Simulation summary

Compound	Symmetry	Functional	Result
tetragonal W₂Al₃	No. 139	r²SCAN	average volume per atom 15 Å³ per atom
hexagonal KMnAs₃O₉	No. 188	PBE+U	maximum spin magnetic moment on a single atom 4.620 μ_B
triclinic Cs₆Gd₂I₅Cl₇	No. 1	GGA-PBE	total magnetic moment per atom 0.7 μB per atom
tetragonal BiNbO₄	No. 88	r²SCAN	me* 1.20 m₀